DFT results

Within r2SCAN shifted to the HSE06 gap, Na17Al5O16 (Cm, No. 8) is found to have a refractive index n for 589 nm light polarised at 14° to the c axis of 1.57, an index of refraction at 589 nm along a principal axis tilted 44° from a of 1.58 and a n (E ∥ b, λ = 589 nm) of 1.59.
Within r2SCAN+rVV10 shifted to the HSE06 gap, Tl3NdDy2Te6 (C2/m, No. 12) is found to have a n (E ∥ b, λ = 589 nm) of 3.54, a refractive index for 589 nm light polarised parallel to the a-axis of 3.54 and a refractive index along c* at a wavelength of 589 nm of 3.58.
Within r2SCAN+rVV10 shifted to the HSE06 gap, In5Cl9 (R-3c, No. 167) is found to have an ordinary refractive index at 589 nm of 2.12 and a refractive index along the c axis at 589 nm of 2.10.
Sr3W2O9 (C2/c, No. 15) was studied in r2SCAN shifted to the HSE06 gap, where its refractive index along c* at a wavelength of 589 nm equals 2.10, its n (E ∥ b, λ = 589 nm) equals 2.18 and its refractive index for 589 nm light polarised parallel to the a-axis equals 2.21.
Li4FeAsO6 (C2, No. 5) was studied in r2SCAN+U shifted to the HSE06 gap, where its refractive index along c* at a wavelength of 589 nm equals 1.86, its 589 nm refractive index along an indicatrix axis inclined at 11° to b equals 1.95 and its index of refraction at 589 nm along a principal axis tilted 11° from a equals 1.95.
Within r2SCAN shifted to the HSE06 gap, SrNb(PO4)2 (C2/m, No. 12) is found to have a refractive index n for 589 nm light polarised at 24° to the c axis of 1.74, a refractive index at 589 nm nearly normal to the ac plane of 1.77 and an index of refraction at 589 nm along a principal axis tilted 28° from a of 1.81.
HgZn3S4 (Pmn21, No. 31) was studied in r2SCAN shifted to the HSE06 gap, where its refractive index for 589 nm light polarised parallel to the a-axis equals 2.56, its n (E ∥ b, λ = 589 nm) equals 2.53 and its refractive index along the c axis at 589 nm equals 2.57.
Within r2SCAN shifted to the HSE06 gap, BaPbP2O7 (Pnma, No. 62) is found to have a refractive index for 589 nm light polarised parallel to the a-axis of 1.74, a n (E ∥ b, λ = 589 nm) of 1.75 and a refractive index along the c axis at 589 nm of 1.75.